DFT results

r2SCAN meta-GGA predicts that NaSbSeS in R3m has a volume of 24 Å³/atom.
r2SCAN meta-GGA gives the 197Au Mössbauer spectrum of TiAgAuZn in F-43m a quadrupole splitting (Au) of 0.00 mm/s.
r2SCAN meta-GGA gives Ba2AuGa4Al3 in P-4m2 a field gradient Vzz (Ba) of -2.36 ×10²¹ V/m², a field gradient's asymmetry (Ba) of 0.47, a quadrupole coupling size (Ba) of 13.5 MHz and a highest NQR line (Ba) of 6.98 MHz.
GGA-PBEsol predicts that In2GaAl2P5 in I-4m2 has a volume of 22 Å³/atom.
r2SCAN meta-GGA predicts that the (0 0 1) Cr4AlB6 surface in Cmmm (outermost layer a half layer of Cr, subsurface AlB6) has a tensile surface stress averaged over directions of 0.8 N/m.
r2SCAN meta-GGA predicts that Fe incorporated on the Mo sublattice (Fe_Mo) in ordered V3W0.5Mo0.5 in Amm2 (1 in 4) has a lattice constant a of 4.319 Å, a lattice constant b of 6.039 Å, a lattice constant c of 8.377 Å, a mean distance from the doped site to its 8 nearest neighbours of 2.563 Å and a change in volume per atom of -1.349 %.
BEEF-vdW gives Mg3Zr2TiPd6 in Immm a volume of 17 Å³/atom.
r²SCAN with HSE06 band edges gives a Rh2Si/AlGaN2(000-1) Schottky junction (remark: this method failed its lab check) an electron barrier of 2.02 eV and a hole barrier of 2.16 eV.
GGA-PBEsol predicts that antiperovskite Sc3InN in Pm-3m (-1.2% uniaxial strain along [110]) has a lowest optical phonon at the zone centre (negative if imaginary) of 152.3 cm⁻¹.
r²SCAN+rVV10 gives the (0 1 0) Sr4Pt surface in Cmce a surface energy of 0.4 J/m2.
r2SCAN meta-GGA predicts that Tl2BiNpO8 in Cmmm has a sizes of spin moments (with spin-orbit coupling, Np) of 1.00 μB.
r²SCAN+U gives BiPuO4 in I41/amd a magnetic moment of 0.5 μB/atom.
r2SCAN meta-GGA gives L12-ordered Fe3Pt a density of 11.47 g/cm³, an energy above competing phases of 54 meV/atom, a cohesive energy of 5.07 eV/atom and a states at Fermi level of 0.93 per eV per atom.
r²SCAN+U gives the (0 1 -1) MgV4O10 surface in P-1 (outermost layer VO, subsurface O) a moment within spheres of topmost atoms (V) of 0.68 μB.
r2SCAN meta-GGA predicts that Sr3MoO6 in P2_1/c has an electron mass (along b) of 0.95 m_e, an electron mass (at 10° from a) of 1.1 m_e and an electron mass (at 10° from the normal to the ab plane) of 2.1 m_e.
r²SCAN+rVV10 shifted to the HSE06 gap gives Tl2InAt3 in Immm a calculated onset above band gap of 0.10 eV, an onset of direct absorption at 10 per μm of 2.46 eV, a direct absorption at 589 nm of 3.9 per μm and an efficiency of an ideal solar cell 0.5 μm thick by direct absorption of 27.2 %.
r²SCAN+rVV10 predicts that KTl2BSe3 in P21/m has an energy above hull of 9 meV/atom, a cohesive energy of 3.48 eV/atom, a density of 6.02 g/cm³ and a formation energy with spin-orbit coupling of -0.578 eV/atom.
r2SCAN meta-GGA predicts that Pd2ZrSb in P6_3/mmc has a plasma frequency of 3.57 eV, a rms Fermi velocity of 3.88 ×10⁵ m/s, a resistivity times mean free path of 17.1 ×10⁻¹⁶ Ω m², a lowest plasma frequency of 1.97 eV, a highest plasma frequency of 4.15 eV and a resistivity times mean free path along best axis of 13.1 ×10⁻¹⁶ Ω m².
r2SCAN meta-GGA predicts that La2Pd4InGa3 in P-4m2 has a permittivity at 633 nm (ε1) of -10 and a permittivity at 633 nm (ε2) of 13.
PET-MAD-S 1.6 (machine-learned potential) gives ordered InP0.5As0.5 in P4/mmm an elastic constant C44 of 31.39 GPa and a Poisson's ratio (Hill average) of 0.263.
r²SCAN+rVV10 gives LaAlO3(10-14) (R-3c) with a Mg(0001) (P6_3/mmc) overlayer, lattice match 3 (remark: this method failed a lab check: work of separation) a work of separation of 0.946 J/m².
r2SCAN meta-GGA gives Sr2MgPd3Sb4 in P-4m2 a plasma frequency of 3.38 eV, a rms Fermi velocity of 5.49 ×10⁵ m/s, a resistivity times mean free path of 24.9 ×10⁻¹⁶ Ω m², a lowest plasma frequency of 2.35 eV, a highest plasma frequency of 3.78 eV and a resistivity times mean free path along best axis of 20.2 ×10⁻¹⁶ Ω m².
r²SCAN+rVV10 gives C12H12O4 in C2/m an energy above hull of 392 meV/atom, a cohesive energy of 4.82 eV/atom and a density of 1.52 g/cm³.
r²SCAN shifted to the HSE06 gap predicts that erbium gallium garnet (Er3Ga5O12) has an onset of direct absorption at 10 per μm of 6.07 eV, a direct absorption at 589 nm of 0.00 per μm and an efficiency of an ideal solar cell 0.5 μm thick by direct absorption of 0.0 %.